Simulation summary

## hafnium titanium nitride HfTiN in #65
isotropic Eliashberg theory in r2SCAN results
Tc (isotropic Migdal–Eliashberg): 0.6 K

## zirconium indium nitride Zr2InN in #194
isotropic Eliashberg theory in r2SCAN results
Tc (isotropic Migdal–Eliashberg): 0.5 K